DFT results

With full matrix elements in PBEsol, on HSE06's bands, we obtain for DyAlO3 (space group Pnma) an electron mobility from full matrix elements of 7 cm²/(V s) and a hole mobility from full matrix elements of 8 cm²/(V s).
With DFT (r2SCAN), we obtain for tetragonal Au1 Mo2 Nb3 (space group #123) a calculated band gap with spin-orbit coupling of 0.00 eV.
With DFT (r2SCAN), we obtain for orthorhombic N4 Pu1 Sr3 (space group #42) a mean Bader basin volume (Sr) of 17.7 Å³, a mean Bader basin volume (Pu) of 17.5 Å³ and a mean Bader basin volume (N) of 17.4 Å³.
Calculations on barite-type PbCrO₄ with DFT (r2SCAN) yield a formation energy of -1.74 eV/atom. As measured, PbCrO4 (P21/c) has a formation enthalpy of -930.9 kJ/mol (298.15 K).
Calculations on 1L MoTe₂ contacted by Au(110) with r2SCAN+rVV10 yield a unrelaxed work of separation of 0.895 J/m², a spacing of 2.611 Å, a work function of the contact of 5.004 eV and a change of vacuum level on adding the sheet of -0.777 eV.
With DFT (r2SCAN), we obtain for TaNb3C4 (space group Cmmm) a states at the Fermi level of 0.33 per eV per atom.
Calculations on Mg6Ag10Zn (space group P-31m) with DFT (r2SCAN) yield a states at the Fermi level of 0.31 per eV per atom.
With DFT (r2SCAN), we obtain for tetragonal Ir5 Ni4 Ta4 (space group #87) a nearest neighbours (Ta–Ni) of 2.53 Å and a nearest neighbours (Ta–Ir) of 2.62 Å.
Calculations on triclinic C₁₂H₂₀Ca₂CuN₆O₂₂ (space group #2) with r2SCAN+rVV10 yield a magnetic moment of 0.02 μB/atom.
Calculations on monoclinic ordered Sb₂Te₁.₅Se₁.₅ (space group #8) with r2SCAN+SOC (remark: The undoped crystal's own electrons and holes change the coefficient by 10 μV/K or more up to 10¹⁸ per cm³ at 300 K, up to 10¹⁹ at 600 K and up to 10²⁰ at 900 K, and the second set's often at heavier doping and lower temperature too. Those values hang on the gap, and on giving electrons and holes the same relaxation time. r2SCAN usually makes a gap too narrow. HSE06 gives these bands a gap of 0.06 eV) yield a undoped Seebeck coefficient with scattering by density of states (300 K) of 20 μV/K, a undoped Seebeck coefficient with scattering by density of states (600 K) of 2 μV/K and a undoped Seebeck coefficient with scattering by density of states (900 K) of -8 μV/K.
With r2SCAN+rVV10 with HSE06 band edges, we obtain for GaS on GeH (remark: this method failed a lab check: barrier for holes) a hole barrier from the lower sheet into the upper of 1.70 eV.
Calculations on D019 Ni₃Sn (-2.4% uniaxial strain along [1-100]) with DFT (r2SCAN) yield a density of states within about 0.2 eV of the Fermi level of 0.576 states/eV per atom, an energy relative to the unstrained cell of 5.397 meV/atom and a uniaxial stress, positive in tension of -5.764 GPa.
Calculations on monoclinic Al1 As2 In3 Sb2 (space group #5) (at 0.5 GPa) with DD-r2SCANH+SOC yield a calculated smallest direct gap of 0.756 eV.
Calculations on Mg2LaSc3Zr2O2 (space group Fmmm) with MACE-MPA-0 (machine-learned potential) yield a shear modulus (Hill average) of 50.76 GPa, a Young's modulus (Hill average) of 130.1 GPa, a highest zone-centre vibration of the computed cell of 390.9 cm⁻¹, a Poisson's ratio (Hill average) of 0.282, a longitudinal speed of sound in a polycrystal of 6.085 km/s and a transverse speed of sound in a polycrystal of 3.353 km/s.
With DFT (r2SCAN), we obtain for tetragonal In1 La1 (space group #123) a field gradient Vzz (La) of -5.35 ×10²¹ V/m², a field gradient's asymmetry (La) of 0.00, a quadrupole coupling size (La) of 26.7 MHz, a highest NQR line (La) of 5.71 MHz, a field gradient Vzz (In) of -11.0 ×10²¹ V/m² and a field gradient's asymmetry (In) of 0.00.
With DFT (r2SCAN), we obtain for BaGe2 (space group Pnma) (at 600 K) a lattice thermal conductivity (a) of 0.50 W/(m K), a lattice thermal conductivity (b) of 0.62 W/(m K) and a lattice thermal conductivity (c) of 0.57 W/(m K).